[Boltzmann equation in the hybrid HSE06, with O's mass set to 92] ZnCdMg2O4 (I-42m), temperature: 300, mass of: O, mass: 92.0: orientationally averaged κ_ph at T = 300 K from the BTE with HSE06 force constants and an artificial mass for one element = 17.42 W/m·K, lattice thermal conductivity along the most conductive direction at 300 K from the Boltzmann transport equation (HSE06, atomic mass of one element changed) = 18.66 W/m·K, phonon thermal conductivity κ_ph in the lowest-κ direction at 300 K, from the Boltzmann equation with the HSE06 hybrid functional and a modified mass for one element = 14.95 W/m·K, κ_ph along the most conductive direction divided by κ_ph along the least conductive at 300 K (Peierls–Boltzmann equation, HSE06, one element's mass artificially changed) = 1.25, directionally averaged lattice thermal conductivity of the isotopically pure crystal at 300 K from the Boltzmann transport equation using HSE06, with an altered atomic mass for one element = 17.83 W/m·K, HSE06-BTE average phonon linewidth normalized by frequency at 300 K with mass substitution on one element = 0.72 %